DFT results

We ran r²SCAN+rVV10 on SrCaS2 (space group P4/nmm) and found that its volume of the unit cell (8 atoms) is 201.0 Å³.
We ran PET-MAD-S 1.6 (machine-learned potential) on tetragonal PbSn₄ (space group I4̄m2, #119) and found that its unit-cell volume (Z = 4) is 737.0 Å³ and its volume per atom is 36.85 Å³.
When tetragonal Fe₂PtGe (space group P4/mmm, #123) is calculated with r2SCAN meta-GGA, the volume of the unit cell (Z = 1) is 54.40 Å³.
When tetragonal SnGeO₄ (space group I4̄, #82) is calculated with SevenNet-l3i5 (machine-learned potential), the cell volume V is 239.0 Å³ and the number of formula units Z is 2.
When NbMoSSe3 (space group P3m1) is calculated with r²SCAN+D3(BJ), the volume of the conventional unit cell is 123.4 Å³ and the number of formula units Z is 1.
When trigonal InGa₅P₃As₃ (space group P3m1, #156) is calculated with r2SCAN meta-GGA, the cell volume V is 268.4 Å³ and the number of formula units Z is 1.
We ran SevenNet-0 (machine-learned potential) on tetragonal Sr₃Ga₂Se₆ (space group I4/mmm, #139) and found that its unit cell volume is 613.6 Å³ and its number of formula units Z is 2.
When orthorhombic In₃GaSb₄ (space group Amm2, #38) is calculated with DFT (PBEsol), the unit-cell volume is 529.4 Å³ and the number of formula units Z is 2.
When orthorhombic PbTeO₄ (space group Pbcn, #60) is calculated with r2SCAN meta-GGA, the unit cell volume is 381.8 Å³ and the number of formula units Z is 4.
We ran r²SCAN+U+rVV10 on orthorhombic KLiMn₂O₄ (space group Pmn2₁, #31) and found that its unit-cell volume is 178.2 Å³ and its number of formula units Z is 2.
When trigonal MnMoBr₆ (space group P312, #149) is calculated with r²SCAN+U+rVV10, the volume of the conventional unit cell (Z = 1) is 222.8 Å³.
We ran PBE+D3(BJ) on CuAlSe2 (space group R-3m) and found that its cell volume (hexagonal axes) is 259.0 Å³ and its number of formula units Z is 3.
When rhombohedral ordered Ga₀.₁₂₅Al₀.₈₇₅P (space group R3m, #160) is calculated with PBE+D3, the unit cell volume (hexagonal axes, 48 atoms) is 998.7 Å³ and the volume per atom is 20.81 Å³.
We ran r2SCAN meta-GGA on Ba4CaZr5O15 (space group P4/mmm) and found that its unit-cell volume (25 atoms) is 366.8 Å³.
We ran PET-OMat-S (machine-learned potential) on orthorhombic NiZnAs₂Te₂ (space group Pmn2₁, #31) (remark: doubtful: it relaxed to a cell whose proportions differ from the given one's by over 8%) and found that its cell volume V (Z = 2) is 313.5 Å³.
When orthorhombic NiCu (space group Pmmn, #59) is calculated with RPBE (remark: doubtful), the conventional cell volume (Z = 2) is 47.24 Å³.
We ran r²SCAN+U on orthorhombic FeHF₄ (space group Imma, #74) and found that its unit cell volume is 236.6 Å³ and its number of formula units Z is 4.
We ran r2SCAN meta-GGA on tetragonal BaBeS₂ (space group I4̄2d, #122) and found that its unit cell volume is 352.3 Å³ and its number of formula units Z is 4.
We ran DFT (PBEsol) on Zn4TeSSe2 (space group Cm) and found that its unit cell volume (32 atoms) is 730.3 Å³.
When rhombohedral Sr₂LaCu₄ (space group R3̄m, #166) is calculated with DFT (PBE), the conventional cell volume (hexagonal axes) is 567.6 Å³, the number of formula units Z is 3 and the volume per atom is 27.03 Å³.
When tetragonal FrGaO₂ (space group I4̄2d, #122) is calculated with r²SCAN+D3(BJ)-ATM, the unit-cell volume is 293.8 Å³, the number of atoms in the cell is 16 and the volume per atom is 18.37 Å³.
We ran MACE-MPA-0 (machine-learned potential) on trigonal SrMgIrO₆ (space group P312, #149) and found that its unit-cell volume is 130.5 Å³, its number of formula units Z is 1 and its volume per atom is 14.50 Å³.
We ran DFT (PBEsol) on monoclinic Y₈As₄S₃ (space group C2/m, #12) and found that its unit cell volume is 701.7 Å³ and its number of atoms in the cell is 30.
We ran PET-OMat-S (machine-learned potential) on rutile IrO₂ and found that its unit-cell volume (6 atoms) is 65.80 Å³.